When C4H8Cl2NpO3 (C2/c, No. 15) is calculated with r²SCAN+rVV10, the electron DOS mass m_de is 15 m_0, the effective conduction band density of states (300 K) is 1.5e+21 cm⁻³, the energy offset of the next same-spin conduction band is 0.01 eV, the hole DOS mass m_dh is 31 m_0, the valence band effective density of states N_v at 300 K is 4.3e+21 cm⁻³ and the splitting between the top valence band and the next same-spin band is 0.44 eV.

When Li6Nd(BO3)3 (P21/c) is calculated with r2SCAN meta-GGA, the electron DOS mass m_de is 0.74 m_0, the effective conduction band density of states (300 K) is 1.6e+19 cm⁻³, the ΔE to next CB is 0.06 eV, the effective mass (holes) is 2.3 m_0, the hole DOS mass m_dh is 2.5 m_0 and the valence band effective density of states N_v at 300 K is 9.8e+19 cm⁻³.